formula  symmetry  system  theory  remark  result
monoclinic ZrO₂  #14  complex of Ga on the Zr site and an O vacancy defect  HSE  the host may rearrange around Ga_Zr(+2)  binding energy Eb (energy released on pairing) for Fermi level at the host's own trapped hole's level 0.50 eV
ordered CaSe₀.₂S₀.₈  #12  valence-band holes  HSE06+SOC  -  thermopower S with 1e+18 carriers/cm³ at 300 K 464 μV/K; thermopower S with 1e+19 carriers/cm³ at 300 K 274 μV/K; thermopower S with 1e+20 carriers/cm³ at 300 K 127 μV/K; thermopower S with 1e+21 carriers/cm³ at 300 K 48 μV/K
Y₂TiRuSi₂  #115  -  r²SCAN  metallic, and in good metals electrons carry most of the heat  bulk modulus divided by modulus of rigidity 2.03; longitudinal sound velocity 5.63 km/s; shear sound velocity 3.07 km/s; Debye velocity 3.43 km/s; Debye temperature (ΘD) 380 K; minimum lattice thermal conductivity 0.91 W/m·K
Li₂ZnGeO₄  #7  -  r²SCAN  -  mean Bader charge on lithium atoms 0.90 e; mean Bader charge on zinc atoms 1.30 e; mean Bader charge on germanium atoms 2.42 e; mean Bader charge on oxygen atoms -1.38 e
ordered AlAs₀.₅P₀.₅  #122  valence-band holes  HSE06+SOC  -  max. power factor/τ (Seebeck magnitude ≥ 100 μV/K, T = 300 K) 14 ×10¹⁰ W/(m K² s)
SrPdAl₉  #194  -  r²SCAN  -  orbital-resolved DOS at EF for Sr 4d (eV⁻¹ per Sr atom) 0.27; orbital-resolved DOS at EF for Pd 4d (eV⁻¹ per Pd atom) 0.11; orbital-resolved DOS at EF for Al 3p (eV⁻¹ per Al atom) 0.21
YPb2  Cmcm  -  r²SCAN  -  colour parameter L* 80; CIELAB red-green coordinate a* 1; colour coordinate b* 2; metric chroma C*ab 2
TiW (100) [Fd3̄m] [bcc (100)]/MgB₄ (101) [Pnma]  -  -  r2SCAN+rVV10  this method failed a lab check: work of separation  interface separation energy 3.32 J m⁻²
CeIrGe  #62  -  r²SCAN  -  C44 53.5 GPa; C55 33.6 GPa; C66 40.4 GPa
amorphous Ni₅₀W₅₀ alloy  -  -  r²SCAN  a learned potential made the glass; not converged  S(300 K) 2.0 μV/K
Sr₂CuO₂Br₂  #139  T/K = 600  r2SCAN+rVV10  -  median mean free path of heat-carrying phonons 6.2 nm; median group velocity of heat-carrying phonons 2.3 km/s; median relaxation time of heat-carrying phonons 2.7 ps
BaHfₓTi₁₋ₓO₃ (x = 0.5)/Ba₀.₅Sr₀.₅Zr₀.₅Sn₀.₅O₃, pseudomorphic on BaHf₀.₅Ti₀.₅O₃(001)  -  -  a dielectric-dependent hybrid+SOC  -  VBM of the first layer relative to the second layer 0.519 eV; calculated Eg(first layer) 4.217 eV; calculated Eg(second layer) 6.644 eV
PtSnSe  #198  -  HSE  -  calculated band gap 0.8 eV
Nb₃AuC₂  #194  -  r²SCAN  -  electron occupation of the 4d subshell per niobium atom 4.0; occupied Nb 4d band center relative to the Fermi level -3.74 eV; electron occupation of the 5d subshell per gold atom 9.6; occupied Au 5d band center relative to the Fermi level -4.63 eV; electron occupation of the 2p subshell per carbon atom 3.2; occupied C 2p band center relative to the Fermi level -4.77 eV
TaPd6In  P4/mmm  -  r²SCAN  -  reflectance (λ = 450 nm) 62 %; reflectance (λ = 550 nm) 66 %; reflectance (λ = 633 nm) 60 %; reflectance (λ = 650 nm) 61 %
Ba₂PdS  #74  -  LDA  -  calculated band gap 0.3 eV